DFT results

## Y4SiBiSe2 (P2/m)
r2SCAN+rVV10 results
DOS at the Fermi level: 0.25 per eV per atom